{"compound": "C15H13ClN2O2S", "space_group": "P-1", "method": "r²SCAN+rVV10", "me* [m0]": 7.10}
{"compound": "ordered Hg0.25Zn0.75Se", "space_group": "I-42m", "method": "TASK", "me* [m0]": 0.14}
{"compound": "PbCdSe2", "space_group": "Pmc21", "method": "MN15-L", "me* [m0]": 0.46}
{"compound": "ordered Al0.25In0.75S", "space_group": "Pm", "method": "DFT (PBEsol)", "me* [m0]": 0.32}
{"compound": "BaVSi2O7", "space_group": "I4/m", "method": "r²SCAN+U", "me* [m0]": 26.00}
{"compound": "TaO2(OH)", "space_group": "P1", "method": "DFT (r2SCAN)", "me* [m0]": 0.87}
{"compound": "V2O5", "space_group": "Pmmn", "method": "r²SCAN, without spin-orbit coupling, over all directions", "me* [m0]": 3.71}
{"compound": "B3 BeS", "system": "+2% (001) biaxial strain, out-of-plane dimension fixed", "method": "TPSS", "me* [m0]": 0.37}
{"compound": "PbLu2F8", "space_group": "C2/m", "method": "DFT (r2SCAN)", "me* [m0]": 1.10}
{"compound": "MgPbP2", "space_group": "I-42d", "method": "GAM", "me* [m0]": 0.10}
{"compound": "ZnInBr3", "space_group": "P1", "method": "r²SCAN+rVV10", "me* [m0]": 0.67}
{"compound": "Na3Ba3AsP2", "space_group": "P-62m", "method": "r²SCAN+rVV10", "me* [m0]": 0.41}